Calculated properties

| Crystal | Symmetry | Case | Functional | Remark | Result |
|---|---|---|---|---|---|
| NaLa7Zr6N14(10-11) surface | R-3, No. 148 | - | r2SCAN | - | work function 2.11 eV |
| AgGaSnS4 | I-4, No. 82 | - | r2SCAN+rVV10 | - | rms displacement at 298 K (Ag, c) 0.160 Å; rms displacement at 298 K (Ag, perpendicular to c) 0.161 Å; rms displacement at 298 K (Ga, c) 0.110 Å; rms displacement at 298 K (Ga, perpendicular to c) 0.122 Å; rms displacement at 298 K (Sn, c) 0.112 Å; rms displacement at 298 K (Sn, perpendicular to c) 0.107 Å |
| RbIn3Mo12Se5S7 | Pm, No. 6 | - | r2SCAN+rVV10 | - | formation energy -0.64 eV per atom |
| Sc4SeS5 | Pm, No. 6 | - | PBEsol | - | volume 21.7 Å³ per atom |
| Sr2CrNpO6 | P-1, No. 2 | - | r2SCAN+U | - | energy above hull 14 meV/atom; density 6.92 g/cm³ |
| Tl2O | P-3m1 | carriers: holes | a model fitted to full electron-phonon transport (PBEsol, on bands fitted to HSE06's, with spin-orbit coupling) | - | best power factor with holes, as a mean over directions, by a model fitted to full matrix elements 21 μW/(cm K²) |
| Ta5Nb2 | P6/mmm, No. 191 | - | r2SCAN | - | calculated band gap 0.00 eV |
| SrCa3Sn4O12 | Pm | - | r2SCAN with spin–orbit coupling | - | valence spin splitting 1 meV; conduction spin splitting 0.00 meV |
| Bi2TeS5 | Cmcm, No. 63 | p-type carriers | r2SCAN with spin–orbit coupling | The undoped crystal's own electrons and holes change the coefficient by 10 μV/K or more up to 10¹⁹ per cm³ at 600 K and up to 10²⁰ at 900 K, and the second set's often at heavier doping and lower temperature too. Those values, of which some even have their sign reversed, hang on the gap, and on giving electrons and holes the same relaxation time. r2SCAN usually makes a gap too narrow. HSE06 gives these bands a gap of 0.59 eV | Seebeck coefficient at 300 K (doping 1e+18 per cm³) 571 μV/K; Seebeck coefficient at 300 K (doping 1e+19 per cm³) 377 μV/K; Seebeck coefficient at 300 K (doping 1e+20 per cm³) 191 μV/K; Seebeck coefficient at 300 K (doping 1e+21 per cm³) 40 μV/K |
| triclinic BiNbO4 | - | V_{O} center, 2i Wyckoff site with reduced coordinates (0.46, 0.17, 0.86) | HSE06 | - | transition level above valence band (+2/0) 2.86 eV; transition level below conduction band (+2/0) 0.99 eV |
| ZnGa2Se2S2 | C2 | - | PBEsol | - | hole mass (harmonic mean over directions) 0.335 m_e; shear modulus (Hill average) 28.13 GPa; Young's modulus (Hill average) 70.51 GPa; highest zone-centre vibration of the computed cell 336.5 cm⁻¹; energy of mixing from ZnGa2Se4 and ZnGa2S4 in the I-42m structure 3.570 meV/atom; Poisson's ratio (Hill average) 0.253 |
| Fr2RbYbCl6 | Fm-3m | - | r2SCAN+rVV10 | - | electron effective mass 40.00 electron masses |